With PET-MAD corrected by r2SCAN, by classical dynamics at 300 K, we obtain for Ba2Ta2O7 [Cmcm] (temperature: 1600) a coefficient of linear thermal expansion (CLTE) at room temperature from MD simulations using a DFT-corrected machine-learning potential of 11.8 ppm/°C.